Computed values

formula, symmetry, theory, result
BSb, No. 139, LDA, unit cell volume (Z = 2) 60.74 Å³
Rh7AsP3, R3m, r2SCAN, volume of the unit cell (hexagonal axes) 501.6 Å³; number of atoms in the cell 33